Computed values

* CsMnGa2(PO4)3·2H2O (space group C2/c): r2SCAN+U valence band edge splitting ΔE_v between spin channels 1.41 eV, onset of opposite-spin states above the bottom of the conduction band 0.10 eV
* Ca2VN3 (space group Cmc21): r2SCAN C11 175 GPa, C12 99.9 GPa, C13 70.6 GPa, C22 180 GPa, C23 83.6 GPa, C33 137 GPa
* ScZrNi2Al4 (space group #38): r2SCAN bulk resistivity times mean free path along the axis where the product is largest 93.4 ×10⁻¹⁶ Ω m²
* β-AlInxGa1−xO3 (x = 0.5)/β-AlGaO3 heterostructure on β-Ga2O3(001): a dielectric-dependent hybrid with spin–orbit coupling (remark: this method failed a lab check: barrier for holes) barrier height for holes going from β-AlIn0.5Ga0.5O3 to β-AlGaO3 0.172 eV
* YSc2AlO (space group #123): r2SCAN oxygen 2p occupation number per atom 4.9, DOS-weighted average of E − E_F over occupied O 2p states -6.89 eV
* Mg3HfZr3 (space group P63/m): r2SCAN unscreened free-carrier plasma energy ħω_p 2.02 eV, lowest unscreened intraband plasma energy over electric-field directions 1.68 eV, lowest plasmon frequency 14.07 eV, solar-weighted absorptance of an optically thick sample 40 %, visible light transmittance of a 10 nm film 19 %, hyperbolic spectral bandwidth Δ(ħω) 0.00 eV
* lithium hexafluoroantimonate (space group #148), missing F atom, at the chemical potential limit most favorable to the defect: r2SCAN with HSE06 band edges formation energy (charge +1, Fermi level at VBM) -3.02 eV, formation energy (charge 0, Fermi level at VBM) 1.52 eV, formation energy (charge -1, Fermi level at VBM) 7.31 eV
* Zr9S2 (103) surface (space group #141): r2SCAN E_surf 1.60 J m-2